Simulation summary

Q: What does r2SCAN give for InSn (space group P63/mmc)?
A: The calculated density is 7.22 g cm⁻³, the energy relative to competing phases is 118 meV per atom, the cohesive energy of the solid is 2.71 eV/atom and the DOS(EF) is 0.51 per eV per atom.

Task: estimate the PBEsol result for tetragonal Ba2CdSe2F2 (space group P-4m2).
Answer: lowest optical phonon frequency at Γ (imaginary shown as negative) 60.84 1/cm, average high-frequency dielectric constant 5.043, long-wavelength index of refraction (isotropic average) 2.246 and optical anisotropy Δn (ne − no) -0.222

Q: What does r2SCAN+SOC give for a (001) slab of tetragonal Rh4InSn6 (space group I-42m) (4.8 Å slab)?
A: The workfunction is 4.68 eV.

Q: What does r2SCAN give for trigonal K3TaCl2F6 (space group P-3m1)?
A: The minimum tantalum–fluorine bond distance d_min is 1.91 angstrom, the minimum potassium–fluorine bond distance d_min is 2.94 angstrom and the minimum potassium–chlorine bond distance d_min is 3.10 angstrom.

Q: What does vdW-DF3-opt1 give for LaCu2Au (space group P4/mmm)?
A: The atomic volume is 19.6 A^3/atom.

Task: estimate the r2SCAN+rVV10 result for cubic ScNi4Au (space group F-43m).
Answer: density of electronic states g(E) within roughly 0.4 eV on either side of the Fermi level 1.000 states/eV per atom

Task: estimate the r2SCAN+U result for cubic K2MnF6.
Answer: K RMS displacement per axis at 298 K 0.146 angstrom, Mn RMS displacement per axis at 298 K 0.119 angstrom and F RMS displacement per axis at 298 K 0.166 angstrom

Task: estimate the r2SCAN-L result for Ti4Mn3Fe (space group P4/mmm) (+3% biaxial strain in the (100) plane).
Answer: density of electronic states g(E) within roughly 0.2 eV on either side of the Fermi level 1.053 states/eV per atom

Task: estimate the PET-OMat-S (machine-learned potential) result for orthorhombic InGaAl2N3P (space group Ima2).
Answer: formation energy from the elements -0.51 eV/atom

Q: What does HSE06 give for tetragonal Ca2PdPt3Sb4 (space group P-4m2)?
A: The theoretical E_gap is 0.00 eV.

Q: What does PBEsol give for MnFe3PtNi3 (space group Imm2) (-1% biaxial strain in the (001) plane)?
A: The atomic volume is 11.4 A^3/atom.

Q: What does r2SCAN with HSE06 band edges give for N_O in trigonal LaPdSbO6 (space group P312)?
A: The acceptor level (0/1-) above Ev is 2.50 eV and the acceptor level (0/1-) below Ec is 1.05 eV.